Simulation summary

Q: What does HSE06 give for Cu2NiO2 [R-3m, no. 166] (remark: doubtful: it relaxed to a cell whose proportions differ from the given one's by over 8%)?
A: The unit cell volume (hexagonal axes) is 149.8 Å³ and the number of atoms in the cell is 15.

Task: estimate the r²SCAN result for La2Ir4CuP3 [P-4m2, no. 115].
Answer: unit cell volume 169.7 Å³ and number of atoms in the cell 10

Q: What does r²SCAN give for LaAgF4 [P4/mmm, no. 123]?
A: The unit cell volume (6 atoms) is 95.19 Å³ and the volume per atom is 15.87 Å³.

Q: What does HSE06 give for Mg3Si2 [P4/mbm]?
A: The unit cell volume is 190.9 Å³, the number of atoms in the cell is 10 and the volume per atom is 19.09 Å³.

Q: What does HSE06 give for wurtzite indium nitride?
A: The unit cell volume is 61.80 Å³ and the number of atoms in the cell is 4.

Q: What does PBEsol give for Hf4VRu [P4/mmm, no. 123] (remark: not the ground state)?
A: The unit cell volume is 110.2 Å³ and the number of atoms in the cell is 6.

Task: estimate the r²SCAN result for Mg3Mo [P-1, no. 2].
Answer: unit cell volume (80 atoms) 1661 Å³

Task: estimate the r2SCAN+U+rVV10 result for NiFeBr4 [P21].
Answer: unit cell volume 295.6 Å³ and number of atoms in the cell 12